Simulation summary

## NbAl (space group P-3m1, No. 164)
DFT-PBEsol results
lowest q = 0 optical phonon frequency ν_opt (minus sign if imaginary): -49.05 cm-1

## K4Ag2AsBi (space group Amm2), +1.5% biaxial strain in the (001) plane
DFT-PBEsol results
lowest q = 0 optical phonon frequency ν_opt (minus sign if imaginary): 48.76 cm-1

## delafossite ScCuO2 (space group R-3m, No. 166)
PET-OMAD-S (machine-learned potential) results
lowest q = 0 optical phonon frequency ν_opt (minus sign if imaginary): 116.3 cm-1

## Pb (metallic lead) (space group I41/amd, No. 141)
DFT-PBEsol results
lowest q = 0 optical phonon frequency ν_opt (minus sign if imaginary): 18.15 cm-1

## Ti2VCN2 (space group I4/mmm, No. 139)
DFT-PBEsol results
lowest q = 0 optical phonon frequency ν_opt (minus sign if imaginary): 228.9 cm-1
phonon contribution to the basal-plane electrical resistivity at 300 K: 18.90 μΩ cm
c-axis electron-phonon resistivity at 300 K: 63.60 μΩ cm
electron-phonon coupling strength λ: 0.632
electron mean free path at 300 K: 3.721 nm

## CdHgS2 (space group P3m1, No. 156)
PET-OMAD-S (machine-learned potential) results
lowest q = 0 optical phonon frequency ν_opt (minus sign if imaginary): 28.88 cm-1

## AgCu2Ge (space group Fm-3m, No. 225)
DFT-PBEsol results
lowest q = 0 optical phonon frequency ν_opt (minus sign if imaginary): 127.0 cm-1

## TiRu2Al (space group P4/mmm), +3% uniaxial strain along [001]
DFT (LDA) results
lowest q = 0 optical phonon frequency ν_opt (minus sign if imaginary): 156.3 cm-1